Calculated properties

[r²SCAN+rVV10] Ti6Sn4W3MoO32 [P1]: unit cell volume = 518.4 Å³, number of atoms in the cell = 46, volume per atom = 11.27 Å³
[HSE06 hybrid DFT] SrCr2O5 [P21/m]: unit cell volume = 208.9 Å³, number of atoms in the cell = 16
[r2SCAN meta-GGA] LaSb2O4Cl [P4/mmm]: unit cell volume = 133.2 Å³, number of formula units Z = 1, volume per atom = 16.64 Å³
[PBE+U] SrFe2Ge2O7 [Cmcm]: unit cell volume = 744.5 Å³, number of formula units Z = 4, volume per atom = 15.51 Å³